When orthorhombic Co1 Mg14 O16 Zn1 (#47) is calculated with HSE06 hybrid DFT, the theoretical bandgap energy is 4.57 eV.
We ran r2SCAN+rVV10 on monoclinic C2H10As2N2O4 (#15) and found that its average volume of carbon atoms by Bader partitioning is 7.9 Å³, its average volume of hydrogen atoms by Bader partitioning is 4.1 Å³, its average volume of arsenic atoms by Bader partitioning is 20.2 Å³, its average volume of oxygen atoms by Bader partitioning is 16.3 Å³ and its average volume of nitrogen atoms by Bader partitioning is 13.5 Å³.